Simulation summary

GdY2Sc2ZrO8(O2)2 (space group Cm) was studied in PBE0, where its magnetic moment equals 0.00 μB per formula unit.
Within PBE, Ba3TlO (space group Pm-3m) is found to have a magnetic moment of 0.00 μB per formula unit.
Within PBE, Zr9Re4Ni (space group P63/mmc) is found to have a magnetic moment of 0.00 μB per formula unit.
Within vdW-DF-C09, IrRuNi2Si2 (space group P4mm) is found to have a magnetic moment of 0.11 μB per formula unit.
Within r²SCAN+rVV10, CeGdSe3 (space group Pnma) is found to have a magnetic moment of 1.0 μB per formula unit.
Within r²SCAN-L, Sr2SnRuO6 (space group C2/m) (remark: another spin order may be lower) is found to have a magnetic moment of 2.0 μB per formula unit.
NaIn2TiCl6 (space group R-3) was studied in BLYP (remark: another spin order may be lower), where its magnetic moment equals 1.0 μB per formula unit.
Co4MnO5 (space group Imm2) was studied in r²SCAN+U, where its magnetic moment equals 0.00 μB per formula unit.